First-principles data

Task: estimate the r2SCAN meta-GGA result for monoclinic LiGe2O2(AsO4) (C2/c).
Answer: formation energy from the elements -1.74 eV/atom

Task: estimate the PBEsol+D3(BJ) result for Cu2TeBr6 (R-3).
Answer: formation energy from the elements -0.53 eV/atom

Task: estimate the r²SCAN+U result for ZnCrP2O7 (P-1).
Answer: formation energy from the elements -2.31 eV/atom

Q: What does DFT-LDA give for rhombohedral SrLaAsS (R3m) (remark: doubtful: it includes the strain energy of another functional's geometry)?
A: The formation energy from the elements is -1.84 eV/atom.

Task: estimate the MS-PBEl result for trigonal CdSnSe (P3m1).
Answer: formation energy from the elements -0.15 eV/atom

Q: What does r2SCAN meta-GGA give for tetragonal YbNi2As2 (I4/mmm)?
A: The formation energy from the elements is -0.78 eV/atom.

Task: estimate the r²SCAN+rVV10 result for CrO2F2 (P21/c).
Answer: formation energy from the elements -2.02 eV/atom

Task: estimate the r²SCAN+rVV10 result for trigonal Cs2KI3 (P-3m1).
Answer: formation energy from the elements -1.73 eV/atom

Task: estimate the r2SCAN meta-GGA result for orthorhombic SrThOs2Ir2B4 (F222).
Answer: formation energy from the elements -0.64 eV/atom

Q: What does r2SCAN meta-GGA give for tetragonal Y4Ni3Al16 (P4/mmm)?
A: The formation energy from the elements is -0.51 eV/atom.

Q: What does r2SCAN meta-GGA give for monoclinic FeCo4Al (C2/m)?
A: The formation energy from the elements is -0.20 eV/atom.

Q: What does SOGGA give for trigonal Sc2AgGa3 (P3m1)?
A: The formation energy from the elements is -0.57 eV/atom.

Task: estimate the r2SCAN meta-GGA result for orthorhombic MnCr5 (Cmmm) (remark: doubtful: a missing or small moment may come from starting with too little spin, or none).
Answer: formation energy from the elements 0.31 eV/atom

Q: What does mBEEF give for monoclinic TlGaAl3O8 (Cm) (remark: doubtful: it includes the strain energy of another functional's geometry)?
A: The formation energy from the elements is -2.32 eV/atom.

Q: What does r2SCAN meta-GGA give for hexagonal SrTmSi4N7 (P63mc)?
A: The formation energy from the elements is -1.51 eV/atom.

Q: What does DFT-LDA give for tetragonal YNi2Al2 (I4/mmm) (remark: doubtful: it includes the strain energy of another functional's geometry)?
A: The formation energy from the elements is -0.59 eV/atom.

Q: What does r²SCAN+rVV10 give for orthorhombic C6H10O2S (Pnma)?
A: The formation energy from the elements is -0.23 eV/atom.

Task: estimate the PET-OMAD-S (machine-learned potential) result for hexagonal Pd5AuSn3 (P63/mcm).
Answer: formation energy from the elements -0.49 eV/atom

Q: What does r2SCAN meta-GGA give for tetragonal TiAgAl2 (P4/mmm)?
A: The formation energy from the elements is -0.30 eV/atom.

Q: What does r2SCAN meta-GGA give for hexagonal TiRh3 (P63/mmc)?
A: The formation energy from the elements is -0.65 eV/atom.

Task: estimate the DFT (PBEsol) result for cubic Mg7ZnSn4 (P-43m).
Answer: formation energy from the elements -0.16 eV/atom

Task: estimate the r²SCAN+U result for monoclinic Sr3CoRhO6 (C2/c).
Answer: formation energy from the elements -2.29 eV/atom

Q: What does r²SCAN+D3(BJ) give for ZnSb2Te (R3m)?
A: The formation energy from the elements is -0.17 eV/atom.

Q: What does HSE06+D3 give for rhombohedral gallium(II) sulfide (R-3m)?
A: The formation energy from the elements is -0.76 eV/atom.
In the lab, GaS (P63/mmc) shows a formation enthalpy of -194.1 kJ/mol (298 K).

Q: What does r2SCAN meta-GGA give for orthorhombic TaIr2B4 (Immm)?
A: The formation energy from the elements is -0.40 eV/atom.

Q: What does r2SCAN meta-GGA give for CdIn2S4 (Fd-3m)?
A: The formation energy from the elements is -0.81 eV/atom.

Q: What does r2SCAN meta-GGA give for rhombohedral AlSiP (R3m)?
A: The formation energy from the elements is -0.44 eV/atom.

Task: estimate the r²SCAN+rVV10 result for tetragonal In3AlSb4 (I-42m).
Answer: formation energy from the elements -0.21 eV/atom

Q: What does PET-OMat-S (machine-learned potential) give for tetragonal Ni2PdSn (P4/mmm)?
A: The formation energy from the elements is -0.26 eV/atom.

Task: estimate the r²SCAN+U result for Rb5Ti2F12 (P1).
Answer: formation energy from the elements -3.38 eV/atom

Task: estimate the r²SCAN+rVV10 result for trigonal CdZnSnBiSbTe (P3m1).
Answer: formation energy from the elements -0.15 eV/atom

Task: estimate the r²SCAN+rVV10 result for triclinic C10H8Cl3N3OS (P-1).
Answer: formation energy from the elements -0.06 eV/atom